AgBaFSe (P4/nmm) / DFT-r2SCAN / sum of the elastic compliance constants s11 and s12 at 0 K 14.3 1/TPa / S13 at 0 K -9.53 1/TPa / S33 at 0 K 29.2 1/TPa
Br2IOU (C2/m) / r2SCAN+rVV10 shifted to the HSE06 gap / n∞ 2.30 / high-frequency dielectric constant ε∞ 5.29 / index of refraction at 589 nm 2.68 / optical anisotropy Δn in the long-wavelength limit 0.461 / birefringence at a wavelength of 589 nm 0.748 / E_onset (direct absorption, α = 1/μm) 1.65 eV